r2SCAN+U gives LiNiPO4 in #63 a shear modulus μ of 72 GPa and a Young's modulus of 183 GPa. r²SCAN gives SrAg4F12 in #229 a volume-normalized absorption cross section of a small nanosphere in water (400–700 nm) of 76 μm²/μm³ and a volume-normalized absorption cross section of a small nanosphere in water (700–1350 nm) of 13 μm²/μm³. r²SCAN predicts that palmierite-type Ba3Nb2O8 in R-3m has an effective mass of electrons of 0.55 m_0. HSE06 predicts that Sn3Ge2Si3 in #8 (remark: doubtful) has an effective mass of electrons of 0.15 m_0. r²SCAN gives Co4GaAl3 in #47 a volume dependence of the magnetic moment, ∂ln m/∂ln V of 4.56 and a B of 175 GPa. r²SCAN gives Dy4PdGa12 in #229 an elastic constant C11 of 166 GPa, an elastic constant C12 of 49.5 GPa and an elastic constant C44 of 61.8 GPa. r2SCAN+rVV10 predicts that Pnma NdRhO3(100) with a Fm-3m La(110) overlayer (remark: this method failed a lab check: work of separation) has an interfacial work of separation of 4.74 J m⁻². r²SCAN gives Sc3S4 in #139 a ⟨q_Bader⟩(Sc) of 1.79 e and a ⟨q_Bader⟩(S) of -1.34 e.